1. InFeKF₆ [No. 15]: r2SCAN+U net moment per formula unit 4.00 μB
2. Zn₆Rh₅Mn [No. 71]: DFT-r2SCAN magnetic moment 0.00 μB per formula unit
3. Co₅Ni₂RhRu₂ [No. 166]: r2SCAN-L (remark: another spin order may be lower) magnetic moment 15.41 μB per formula unit
4. La4BiO4(SO4)(OH)S2 [Pm]: DFT-r2SCAN total magnetic moment 0.00 μB/formula unit
5. Ni₄Bi₄O₁₁ [No. 62]: r2SCAN+U total magnetic moment 0.00 μB per formula unit
6. PuCsO₄ [No. 14]: DFT-r2SCAN total moment μ_tot 0.00 μB per formula unit
7. Cu₁₁O₆ [No. 164]: DFT-r2SCAN net moment 0.00 μB/formula unit
8. AlVTi [No. 107]: optB88-vdW (remark: another spin order may be lower) total magnetic moment per formula unit 0.61 μ_B
9. LiFe2I6 [C2/c]: DFT-r2SCAN total magnetic moment 0.00 μB/formula unit
10. Mn₂AsO₆P [No. 62]: r2SCAN+U magnetic moment 0.00 μB/formula unit
11. Pt₃Si [No. 12]: DFT-r2SCAN net moment per formula unit 0.00 μB
12. NaK₂As [No. 194]: DFT-HSE06 net moment per formula unit 0.00 μB
13. In₃Fe [No. 136]: r2SCAN+rVV10 magnetic moment 2.0 μB/formula unit
14. rubidium germanide [No. 218]: DFT-r2SCAN magnetic moment 0.00 μB per formula unit
15. Cs2Mo4O13 [P-1]: r2SCAN+rVV10 magnetic moment per formula unit 0.00 μB
16. BaBe₂B₂O₆ [No. 2]: DFT-r2SCAN magnetic moment per formula unit 0.00 μB
17. FeMgO₂ [No. 123]: DFT-PBEsol (remark: another spin order may be lower) net moment per formula unit 2.70 μB
18. Fe3Pd4Au [P4/mmm]: DFT-r2SCAN net magnetic moment 11.11 μB/formula unit
19. NiIr₂ [No. 164]: DFT-PBE magnetic moment per formula unit 0.21 μB
20. PbNaCs₄NS₃ [No. 63]: DFT-r2SCAN (remark: the magnetic order is undecided) magnetic moment 0.00 μB per formula unit
21. In₅P₃Te₃ [No. 25]: r2SCAN+rVV10 magnetic moment 0.00 μB per formula unit
22. LuGe [Cmcm]: DFT-r2SCAN total magnetic moment 0.00 μB per formula unit
23. MoW₃Pd₂Zn₂S₁₆ [No. 35]: r2SCAN+rVV10 magnetic moment 0.00 μB/formula unit
24. ReW [No. 129]: DFT-r2SCAN magnetic moment 0.00 μB/formula unit